First-principles data

Compound, Symmetry, Case, Method, Transient electron drift velocity averaged over the initial 50 nm at 20 kV/cm [10⁷ cm/s], MC-simulated electron mobility μ_n along the applied field [cm²/(V s)]
AgCdGaTe3, C222_1, "bands: hse06, direction: fastest, kelvin: 300, field: 20, length: 50", ensemble Monte Carlo (on r2SCAN's valleys corrected by HSE06), 1.85, 2300